Simulation summary

Within r2SCAN, monoclinic NpAsS [P2$_1$/m] is found to have a unit cell volume of 131.5 Å³ and a number of formula units Z of 2.
Within revPBE+D3, C14 NbFe$_2$ is found to have a unit cell volume of 148.7 Å³ and a number of atoms in the cell of 12.
Within r2SCAN, orthorhombic Ti$_3$CO$_2$ [Fddd] is found to have a unit cell volume of 953.3 Å³ and a number of atoms in the cell of 96.
Within r2SCAN, tetragonal Bi$_2$InO$_4$Cl [P4/mmm] is found to have a unit cell volume (Z = 1) of 129.6 Å³.
orthorhombic TaSi$_2$C$_3$ [Imm2] was studied in PBEsol, where its unit cell volume equals 137.8 Å³ and its number of atoms in the cell equals 12.
NaLaSn2O6 [Fm-3m] was studied in SevenNet-l3i5 (machine-learned potential), where its unit cell volume equals 540.2 Å³ and its number of formula units Z equals 4.
CoPd2Al3 [P4/mmm] was studied in r2SCAN, where its unit cell volume equals 79.81 Å³ and its number of formula units Z equals 1.
Within HSE06+D3, tetragonal AgGaS$_2$ is found to have a unit cell volume (16 atoms) of 333.8 Å³ and a volume per atom of 20.86 Å³.
Cs3AcO3 [Imma] was studied in r2SCAN+rVV10, where its unit cell volume equals 758.8 Å³, its number of formula units Z equals 4 and its volume per atom equals 27.10 Å³.
monoclinic Ir$_4$NiPd$_3$Ge$_3$Si$_5$ [Pm] was studied in PBEsol, where its unit cell volume (16 atoms) equals 231.8 Å³.
cubic PtSi [P2$_1$3] was studied in LAK, where its unit cell volume (8 atoms) equals 122.6 Å³.
Within PET-MAD-S 1.6 (machine-learned potential), HP3-SiS$_2$ is found to have a unit cell volume of 268.3 Å³ and a number of atoms in the cell of 12.
Within PBEsol, rhombohedral MnAuF$_6$ [R$\bar{3}$] is found to have a unit cell volume (hexagonal axes, Z = 3) of 315.0 Å³ and a volume per atom of 13.12 Å³.
Within optB86b-vdW, monoclinic AgAuCl$_4$ [C2/c] is found to have a unit cell volume (Z = 4) of 596.4 Å³.
Within SevenNet-0 (machine-learned potential), orthorhombic Ti$_4$CuAg [Cmmm] is found to have a unit cell volume of 197.2 Å³, a number of formula units Z of 2 and a volume per atom of 16.43 Å³.
orthorhombic Ni$_3$P [Cmcm] was studied in r2SCAN, where its unit cell volume equals 171.8 Å³ and its number of formula units Z equals 4.
Within r2SCAN, RhGaGe [F-43m] is found to have a unit cell volume (Z = 4) of 201.8 Å³.
Within rev-vdW-DF2, TaWMo2S8 [P3m1] is found to have a unit cell volume (Z = 1) of 218.8 Å³.
tetragonal CaIn [I4/mmm] was studied in r2SCAN, where its unit cell volume (16 atoms) equals 450.4 Å³.
CuScS2 [I-42d] was studied in PBE, where its unit cell volume equals 340.5 Å³ and its number of formula units Z equals 4.
cubic BiSb [F$\bar{4}$3m] was studied in MS2, where its unit cell volume (8 atoms) equals 345.1 Å³.
cubic MnRuNiAl [F$\bar{4}$3m] was studied in SevenNet-0 (machine-learned potential), where its unit cell volume (Z = 4) equals 204.6 Å³ and its volume per atom equals 12.79 Å³.
bct Sn [I4/mmm] was studied in r2SCAN, where its unit cell volume (2 atoms) equals 54.49 Å³.
LiCaZn3Al4 [P4/mmm] was studied in PBEsol, where its unit cell volume (Z = 1) equals 153.2 Å³.
Within revPBE, monoclinic In$_2$GeSiO$_7$ [Cm] is found to have a unit cell volume (Z = 2) of 291.7 Å³.
ZrTiNSe [P-6m2] was studied in r2SCAN, where its unit cell volume (Z = 2) equals 116.6 Å³.
Within r2SCAN+rVV10, triclinic AlSi$_2$Bi [P1] is found to have a unit cell volume (Z = 20) of 1838 Å³.
Within r2SCAN, orthorhombic Zn$_2$AlO$_2$(BO$_3$) [Pbam] is found to have a unit cell volume (Z = 4) of 329.8 Å³.
Within r2SCAN, PuBO3 [P21/m] is found to have a unit cell volume (10 atoms) of 121.6 Å³.
tetragonal SrZnVO$_4$ [I4mm] was studied in PBE, where its unit cell volume equals 176.6 Å³ and its number of atoms in the cell equals 14.
Within PET-OMat-S (machine-learned potential), Mn2SbBi [R-3m] is found to have a unit cell volume (hexagonal axes, 12 atoms) of 276.2 Å³.
Within revTPSS, Ga2PAs [P3m1] is found to have a unit cell volume of 86.01 Å³ and a number of atoms in the cell of 4.